Q: What does DFT-r2SCAN give for Ca<sub>3</sub>Au<sub>8</sub>Bi (R3m, No. 160)?
A: The ε″ (interband, 3 eV) is 9.5 and the ε″ (interband, 5 eV) is 5.5.

Task: estimate the DFT-r2SCAN result for YMoRu (Imma, No. 74).
Answer: ε″ (interband, 0.5 eV) 76, ε″ (interband, 0.75 eV) 61, ε″ (interband, 1 eV) 44, ε″ (interband, 1.25 eV) 36, ε″ (interband, 1.5 eV) 35 and ε″ (interband, 2 eV) 35

Q: What does DFT-r2SCAN give for LaGe<sub>3</sub> (Cmcm, No. 63)?
A: The ε″ (interband, 0.5 eV) is 54, the ε″ (interband, 0.75 eV) is 45, the ε″ (interband, 1 eV) is 41, the ε″ (interband, 1.25 eV) is 24, the ε″ (interband, 1.5 eV) is 19 and the ε″ (interband, 2 eV) is 13.

Q: What does DFT-r2SCAN give for ScInSn<sub>2</sub> (P4/mmm, No. 123)?
A: The ε″ (interband, 0.5 eV) is 101, the ε″ (interband, 0.75 eV) is 99, the ε″ (interband, 1 eV) is 53, the ε″ (interband, 1.25 eV) is 35, the ε″ (interband, 1.5 eV) is 27 and the ε″ (interband, 2 eV) is 17.

Q: What does DFT-r2SCAN give for Ag<sub>3</sub>Zn<sub>2</sub>In (Pmmn, No. 59)?
A: The ε″ (interband, 0.5 eV) is 85, the ε″ (interband, 0.75 eV) is 39, the ε″ (interband, 1 eV) is 24, the ε″ (interband, 1.25 eV) is 18, the ε″ (interband, 1.5 eV) is 19 and the ε″ (interband, 2 eV) is 24.

Task: estimate the DFT-r2SCAN result for Mg<sub>6</sub>Ga<sub>2</sub>Al (C2/m, No. 12).
Answer: ε″ (interband, 0.5 eV) 129, ε″ (interband, 0.75 eV) 87, ε″ (interband, 1 eV) 58, ε″ (interband, 1.25 eV) 51, ε″ (interband, 1.5 eV) 43 and ε″ (interband, 2 eV) 19

Q: What does DFT-r2SCAN give for In<sub>5</sub>Sn<sub>4</sub>Bi (P4/mmm, No. 123)?
A: The ε″ (interband, 3 eV) is 7.8 and the ε″ (interband, 5 eV) is 1.4.

Q: What does DFT-r2SCAN give for Bi₂NdNi₂ (P4/nmm)?
A: The ε″ (interband, 0.5 eV) is 78, the ε″ (interband, 0.75 eV) is 44, the ε″ (interband, 1 eV) is 33, the ε″ (interband, 1.25 eV) is 19, the ε″ (interband, 1.5 eV) is 19 and the ε″ (interband, 2 eV) is 18.

Q: What does DFT-r2SCAN give for NiPtSb<sub>4</sub> (P2/m, No. 10)?
A: The ε″ (interband, 0.5 eV) is 33, the ε″ (interband, 0.75 eV) is 16, the ε″ (interband, 1 eV) is 19, the ε″ (interband, 1.25 eV) is 23, the ε″ (interband, 1.5 eV) is 25 and the ε″ (interband, 2 eV) is 34.

Q: What does DFT-r2SCAN give for La<sub>3</sub>Zr<sub>7</sub>Ir<sub>4</sub> (C2/m, No. 12)?
A: The ε″ (interband, 3 eV) is 15 and the ε″ (interband, 5 eV) is 10.

Task: estimate the DFT-r2SCAN result for Ca<sub>2</sub>Pt<sub>4</sub>Ga<sub>3</sub>Si (P-4m2, No. 115).
Answer: ε″ (interband, 0.5 eV) 85, ε″ (interband, 0.75 eV) 53, ε″ (interband, 1 eV) 50, ε″ (interband, 1.25 eV) 43, ε″ (interband, 1.5 eV) 31 and ε″ (interband, 2 eV) 16

Task: estimate the DFT-r2SCAN result for Pd<sub>3</sub>Au<sub>12</sub>Zn (P4/mmm, No. 123).
Answer: ε″ (interband, 3 eV) 8.4 and ε″ (interband, 5 eV) 5.1